Simulation summary

Al8 Fe4 Th1 (space group I4/mmm, No. 139) | r2SCAN meta-GGA | volume of the unit cell: 390.3 Å³ | number of atoms in the cell: 26
ordered Hf0.25Ti0.75O2 (space group Immm, No. 71) | SevenNet-l3i5+D3(BJ) (machine-learned potential) | volume of the unit cell: 529.0 Å³ | number of atoms in the cell: 48 | volume per atom: 11.02 Å³
Bi1 Cs2 F6 In1 (space group Fm-3m, No. 225) | DFT (PBEsol) | volume of the unit cell: 895.7 Å³ | number of atoms in the cell: 40
Al1 O6 Ru1 Sr2 (space group Fm-3m, No. 225) | r2SCAN meta-GGA | volume of the unit cell (Z = 4): 455.6 Å³ | volume per atom: 11.39 Å³
Fr2RbCrF6 (space group Fm-3m) | r2SCAN+U | volume of the unit cell: 794.0 Å³ | number of formula units Z: 4
Hf4 N1 (space group Cmce, No. 64) | r2SCAN meta-GGA | volume of the unit cell (20 atoms): 368.0 Å³ | volume per atom: 18.40 Å³
As4 Na1 Si10 (space group C2/m, No. 12) | r2SCAN meta-GGA | volume of the unit cell: 678.9 Å³ | number of formula units Z: 2 | volume per atom: 22.63 Å³
Al1 Cs1 O2 (space group Fd-3m, No. 227) | CHGNet 0.3.0 (machine-learned potential) | volume of the unit cell (Z = 8): 552.4 Å³
Cu2 Mo4 O16 Sr3 (space group P-1, No. 2) | r2SCAN+U | volume of the unit cell (Z = 2): 736.5 Å³
beta-LiAlH4 | PBE0 | volume of the unit cell: 211.2 Å³ | number of formula units Z: 4 | volume per atom: 8.800 Å³
Cu3 Ga1 S4 (space group I-42m, No. 121) | r2SCAN meta-GGA | volume of the unit cell: 287.2 Å³ | number of formula units Z: 2
post-perovskite CaIrO3 | RPBE | volume of the unit cell: 239.0 Å³ | number of atoms in the cell: 20
Li2 Mg1 O6 Si2 (space group R-3, No. 148) | DFT (PBE) | volume of the unit cell (hexagonal axes, Z = 3): 349.6 Å³ | volume per atom: 10.60 Å³
Br2 Pa1 Te2 (space group C2/m, No. 12) | r2SCAN+rVV10 | volume of the unit cell (Z = 4): 651.6 Å³ | volume per atom: 32.58 Å³
Be2 Pd1 Rh1 (space group Fm-3m, No. 225) | r2SCAN meta-GGA | volume of the unit cell: 173.0 Å³ | number of formula units Z: 4
spinel Ti2SiN4 | r2SCAN meta-GGA | volume of the unit cell (Z = 8): 556.1 Å³ | volume per atom: 9.930 Å³
beta-RbSiH3 | DFT (PBEsol) | volume of the unit cell (10 atoms): 168.6 Å³ | volume per atom: 16.86 Å³
Ir5 Pt1 Rh2 (space group C222, No. 21) | SCAN+rVV10 | volume of the unit cell: 218.2 Å³ | number of atoms in the cell: 16
antiferrodistortive EuTiO3 | r2SCAN meta-GGA | volume of the unit cell: 236.2 Å³ | number of atoms in the cell: 20 | volume per atom: 11.81 Å³
Cl2 H5 N1 (space group Imm2, No. 44) | DFT-LDA | volume of the unit cell: 200.7 Å³ | number of formula units Z: 2
Li2Pt (space group P6/mmm) | r2SCAN meta-GGA | volume of the unit cell: 40.05 Å³ | number of atoms in the cell: 3
SrCaY2Au4Zn4 (space group C2/m) | DFT (PBEsol) | volume of the unit cell: 517.5 Å³ | number of atoms in the cell: 24
B1 F1 Li1 O4 P1 (space group P21, No. 4) | r2SCAN meta-GGA | volume of the unit cell (16 atoms): 182.9 Å³
Cu2V3S6Te (space group P-62m) | DFT (PBEsol) | volume of the unit cell: 191.1 Å³ | number of formula units Z: 1